Gd2RuGa6 (Fm-3m), 155Gd Mössbauer spectrum by DFT-r2SCAN → Gd Mössbauer isomer shift with respect to a source in SmPd3 0.64 mm/s, quadrupole coupling eQV_zz at the Gd site -0.06 mm/s, principal component of the electric field gradient at the gadolinium site -0.134 ×10²¹ V/m², η of the EFG at Gd 0.00
rhombohedral Sr3GdRhO6 (#167), gadolinium-155 Mössbauer spectra by DFT-r2SCAN → Gd Mössbauer isomer shift with respect to a source in SmPd3 0.44 mm/s, quadrupole coupling eQV_zz at the Gd site -15.76 mm/s, principal component of the electric field gradient at the gadolinium site -35.8 ×10²¹ V/m², η of the EFG at Gd 0.00
tetragonal GdOs2Al2B (#123), gadolinium-155 Mössbauer spectra by DFT-r2SCAN → Gd Mössbauer isomer shift with respect to a source in SmPd3 0.58 mm/s, quadrupole coupling eQV_zz at the Gd site -5.46 mm/s, principal component of the electric field gradient at the gadolinium site -12.4 ×10²¹ V/m², η of the EFG at Gd 0.00